Computed values

Q: What does HSE06 hybrid DFT give for the niobium titanium germanide NbTi3Ge2 (space group I4mm)?
A: The unit cell volume (12 atoms) is 193.2 Å³ and the volume per atom is 16.10 Å³.

Q: What does HSE06 hybrid DFT give for wolframite-type MgMoO4?
A: The unit cell volume is 130.2 Å³ and the number of atoms in the cell is 12.

Task: estimate the r2SCAN+rVV10 result for NaB3H8 (space group Pmmn).
Answer: unit cell volume 202.6 Å³ and number of formula units Z 2

Q: What does rVV10 give for the tantalum molybdenum selenide TaMo4Se10 (space group P1)?
A: The conventional cell volume (15 atoms) is 321.6 Å³ and the volume per atom is 21.44 Å³.